[r²SCAN+rVV10] film of CaS(100) on Si(100): shortest interfacial contact distance = 2.34 Å, interface dipole potential step ΔV = -2.22 eV
[r²SCAN+rVV10] film of Hf(0001) on rhombohedral Al2O3(0001): shortest interfacial contact distance = 2.23 Å, interface dipole potential step ΔV = 1.46 eV